Simulation summary

formula; symmetry; functional; DMC correction to the cohesive energy [eV/atom]
CaSb4Te7; P-3m1; diffusion Monte Carlo on cohesion (with LDA's fixed nodes, against r²SCAN); 0.10
BaSCl; Immm; diffusion Monte Carlo on cohesion (with LDA's fixed nodes, against r²SCAN+rVV10); -0.13